First-principles data

According to r2SCAN with spin–orbit coupling, triclinic C4H18Cl6Hg3N2O2S2 in P-1, triclinic has a valence-band spin splitting of 0.00 meV, a valence-band spin-splitting coefficient α of 0.00 eV Å, a spin-splitting energy ΔE (CB) of 0.00 meV and a spin-splitting parameter α of the conduction band of 0.00 eV Å.

At the r2SCAN with spin–orbit coupling level, beta-AlCaNaF6 shows a valence-band spin splitting of 9 meV and a spin-splitting energy ΔE (CB) of 0.00 meV.

At the r2SCAN with spin–orbit coupling level, tetragonal radium titanium oxide (Ra3TiO5) in I4/mcm, tetragonal shows a valence-band spin splitting of 0.00 meV, a valence-band spin-splitting coefficient α of 0.00 eV Å, a spin-splitting energy ΔE (CB) of 0.00 meV and a spin-splitting parameter α of the conduction band of 0.00 eV Å.

According to r2SCAN with spin–orbit coupling, orthorhombic calcium tantalum nitride (CaTa2N4) in Cmcm, orthorhombic has a valence-band spin splitting of 0.00 meV, a valence-band spin-splitting coefficient α of 0.00 eV Å, a spin-splitting energy ΔE (CB) of 0.00 meV and a spin-splitting parameter α of the conduction band of 0.00 eV Å.

At the r2SCAN with spin–orbit coupling level, tetragonal TiNaRb2OF5 in I4mm, tetragonal shows a valence-band spin splitting of 0.00 meV and a spin-splitting energy ΔE (CB) of 0.00 meV.

According to r2SCAN with spin–orbit coupling, monoclinic barium titanium oxide (BaTi2O5) in C2/m, monoclinic has a valence-band spin splitting of 0.00 meV, a valence-band spin-splitting coefficient α of 0.00 eV Å, a spin-splitting energy ΔE (CB) of 0.00 meV and a spin-splitting parameter α of the conduction band of 0.00 eV Å.

At the r2SCAN with spin–orbit coupling level, triclinic strontium bismuth fluoride (Sr4Bi3F17) in P1, triclinic shows a valence-band spin splitting of 0.00 meV, a spin-splitting energy ΔE (CB) of 29 meV and a spin-splitting parameter α of the conduction band of 0.13 eV Å.

At the r2SCAN with spin–orbit coupling level, triclinic C8H10ClN3O2 in P-1, triclinic shows a valence-band spin splitting of 0.00 meV, a valence-band spin-splitting coefficient α of 0.00 eV Å, a spin-splitting energy ΔE (CB) of 0.00 meV and a spin-splitting parameter α of the conduction band of 0.00 eV Å.

At the r2SCAN with spin–orbit coupling level, monoclinic barium yttrium copper sulfide (Ba2YCu5S6) in C2/m, monoclinic shows a valence-band spin splitting of 0.00 meV, a valence-band spin-splitting coefficient α of 0.00 eV Å, a spin-splitting energy ΔE (CB) of 0.00 meV and a spin-splitting parameter α of the conduction band of 0.00 eV Å.

At the r2SCAN with spin–orbit coupling level, monoclinic C14H17NO3S in P2_1, monoclinic shows a valence-band spin splitting of 0.00 meV and a spin-splitting energy ΔE (CB) of 0.00 meV.

At the r2SCAN with spin–orbit coupling level, LaSb3O9 in Cmcm shows a valence-band spin splitting of 0.00 meV, a valence-band spin-splitting coefficient α of 0.00 eV Å, a spin-splitting energy ΔE (CB) of 0.00 meV and a spin-splitting parameter α of the conduction band of 0.00 eV Å.

At the r2SCAN with spin–orbit coupling level, HgAlBr4 in P-1 shows a valence-band spin splitting of 0.00 meV, a valence-band spin-splitting coefficient α of 0.00 eV Å, a spin-splitting energy ΔE (CB) of 0.00 meV and a spin-splitting parameter α of the conduction band of 0.00 eV Å.